{"formula": "TiC/3C-SiC(110) stack", "xc": "r²SCAN with HSE06 band edges", "remark": "this method failed its lab check", "Φ_Bn [eV]": 0.87, "Φ_Bp [eV]": 1.35}
{"formula": "In5Rh2Ba", "sg": "Immm", "case": "(011)-oriented surface, terminated by a half-occupied layer of Ba over In", "xc": "DFT-r2SCAN", "workfunction [eV]": 2.79}
{"formula": "Er3Ag3Ga8", "sg": "Immm", "xc": "DFT-r2SCAN", "C11 [GPa]": 148, "C12 [GPa]": 77.2, "C13 [GPa]": 62.6, "C22 [GPa]": 146, "C23 [GPa]": 55.5, "C33 [GPa]": 143}
{"formula": "ordered In0.5Al0.5As", "sg": "R3m", "xc": "r²SCAN+rVV10", "C11 [GPa]": 121, "C12 [GPa]": 43.9, "C13 [GPa]": 36.9, "C33 [GPa]": 133, "C44 [GPa]": 30.9, "C14 [GPa]": -10.7}
{"formula": "tetragonal HfSrO3", "case": "Hf-site Ni (NiHf)", "xc": "r²SCAN with HSE06 band edges", "remark": "further charges may be stable; The perfect crystal gains by a distortion that a defect or a carrier set off in another calculation, so it is probably unstable at 0 K, and these numbers are for the undistorted form", "unpaired electron number in the q = +3 state": 1, "unpaired electron number in the q = +2 state": 0.00, "unpaired electron number in the q = 0 state": 0.00, "unpaired electron number in the q = -1 state": 1, "unpaired electron number in the q = -2 state": 2}
{"formula": "CrFeZnO4", "sg": "Imma", "xc": "r²SCAN+U", "G-modulus [GPa]": 76.6, "modulus of elasticity [GPa]": 203, "Poisson's ratio": 0.32, "crystal density [g/cm^3]": 5.34, "bulk modulus B [GPa]": 191, "A^U": 0.31}
{"formula": "C20H22CuO4", "sg": "P-1", "xc": "r²SCAN+rVV10", "energy above hull (E_hull) [meV atom⁻¹]": 184, "E_coh [eV per atom]": 4.89, "crystal density [g/cm^3]": 1.53}
{"formula": "R-3m LaCuO2(01-12) on P4mm BaTiO3(100)", "xc": "r²SCAN+rVV10 with HSE06 band edges", "barrier height for holes going from LaCuO2 to BaTiO3 [eV]": 1.41, "barrier height for electrons going from BaTiO3 to LaCuO2 [eV]": 1.94}
{"formula": "GaLaSe2", "sg": "Pm", "case": "at 300 K", "xc": "r²SCAN+rVV10", "cubic anharmonic force as a percentage of the harmonic force at classical thermal displacements": 17, "percent of heat-carrying phonon scattering due to four-phonon processes": 6, "wave-like tunneling share of κ_L in percent": 2}
{"formula": "Bi2AuSc6", "sg": "P-62m", "xc": "DFT-r2SCAN", "magnetic moment at the Au site [μ_B]": 0.09, "magnetic moment at the Bi site [μ_B]": -0.05}
{"formula": "C6H6NO5P", "sg": "Fdd2", "xc": "r²SCAN+rVV10", "average electron effective mass [mₑ]": 6.70}
{"formula": "PdLa7Br12", "sg": "R-3", "xc": "r²SCAN+rVV10", "formation energy from the elements [eV per atom]": -1.90}
{"formula": "Li3LuP2", "sg": "P-3m1", "xc": "DFT-r2SCAN", "in-plane (ab) electron effective mass [mₑ]": 0.31, "electron effective mass along the c axis [mₑ]": 0.48}
{"formula": "RhZnSr3O6", "sg": "R-3c", "xc": "DFT-r2SCAN", "magnitude of C_Q(O) [MHz]": 3.95, "highest O NQR frequency [MHz]": 1.13}
{"formula": "Al2CaTe4", "sg": "I422", "xc": "DFT-r2SCAN", "crystal density [g/cm^3]": 4.465, "average nearest-neighbor distance [Å]": 2.749, "lattice parameter a [Å]": 8.191, "c-axis lattice parameter [Å]": 6.701, "average of the 8 shortest interatomic distances from the Ca site [Å]": 3.456}
{"formula": "CuNa2KF6", "sg": "P21/c", "xc": "DFT-r2SCAN", "conduction-band density-of-states effective mass [mₑ]": 28, "CB effective density of states at 300 K [per cm³]": 3.8e+21, "energy separation to the next conduction band of the same spin [eV]": 0.00, "spin splitting between the conduction band edges [eV]": 4.51, "hole eff. mass [mₑ]": 8.8, "DOS effective mass m*_DOS (holes) [mₑ]": 12}